r2SCAN gives Y5IrS4 (I4/mmm) (remark: metallic, and in good metals electrons carry most of the heat) a K/μ of 1.85, a compressional wave velocity of 5.22 km/s, a S-wave velocity VS of 2.93 km/s, an average sound velocity of 3.26 km/s, a Debye temperature θD of 347 K and a minimum phonon thermal conductivity of 0.79 W/mK.
r2SCAN gives CaLa2Ru6P6 (Immm) a N(EF) of 0.42 per eV per atom.
r2SCAN gives Ba2LaInO5 (Cmc21) (remark: signs depend on the cell's orientation) a piezoelectric tensor component e15 of 0.15 C/m², a piezoelectric tensor component e24 of -0.12 C/m², a piezoelectric tensor component e31 of 0.00 C/m², a piezoelectric tensor component e32 of 0.30 C/m² and a piezoelectric tensor component e33 of 0.16 C/m².
HSE06 predicts that MnH2P3O10·2H2O (P2/c) has a calculated minimum vertical gap between the valence and conduction bands of 3.58 eV.
rev-vdW-DF2 predicts that WSb2 (I4/mcm) has an atomic volume of 21.9 Å³ per atom.
r2SCAN+rVV10 gives Cd2Sn2As3P (C2) a phononic thermal conductivity κph parallel to the crystallographic a axis at 300 K from the BTE at the r2SCAN level of 8.61 W/mK, a lattice contribution to the thermal conductivity along b at 300 K (Boltzmann transport, r2SCAN meta-GGA) of 8.38 W/mK, a κph ∥ c (300 K, BTE, r2SCAN) of 7.95 W/mK, a κ-weighted median phonon MFP (r2SCAN, BTE, 300 K) of 246.3 nm, a Tr(κL)/3 of the isotopically pure material at 300 K (BTE, r2SCAN functional) of 8.44 W/mK and a τ_4ph⁻¹/τ_tot⁻¹ for heat-carrying modes (r2SCAN-BTE, T = 300 K) of 19.0 %.
r2SCAN+rVV10 predicts that TlIn4Br5 (Immm) has an n-type DOS effective mass of 0.68 m₀, a Nc at 300 K of 1.4e+19 cm^-3, an E_CB2 − E_CB1 of 0.34 eV, a mh* of 0.36 m₀, a density of states effective mass of holes of 0.69 m₀ and a 300 K effective density of valence-band states NV of 1.4e+19 cm^-3.
r2SCAN gives La4Rh3Ga (Pmm2) an unscreened Drude plasma energy of 3.01 eV, a smallest eigenvalue of the unscreened plasma frequency tensor of 2.28 eV, a lowest plasmon energy of 11.14 eV, an opaque-surface solar absorptance α_sol of 42 %, a luminous transmittance T_lum for a 10 nm thin film of 22 % and a width of the hyperbolic frequency range of 0.00 eV.
a dielectric-dependent hybrid + SOC predicts that the KNbO3/LaScxIn1−xO3 (x = 0.75) heterojunction, strained to BaHf0.25Ti0.75O3 (001) has a VBM of the first layer relative to the second layer of 0.166 eV, a calculated energy gap of the first layer of 2.82 eV and a calculated energy gap of the second layer of 6.41 eV.
r2SCAN+rVV10 gives Cd5Te4Se (P3m1) a Cd phonon band center of 96 cm⁻¹, a Te phonon band center of 107 cm⁻¹ and a Se phonon band center of 134 cm⁻¹.
r2SCAN predicts that CaMgRh (Imma) has a wavelength of the reflectance dip of 390 nm and a reflectance at the dip of 45 %.
r2SCAN+rVV10 predicts that BaPtAs (P213) has an average Bader volume of Ba of 26.5 Å³, an average Bader volume of Pt of 27.3 Å³ and an average Bader volume of As of 22.3 Å³.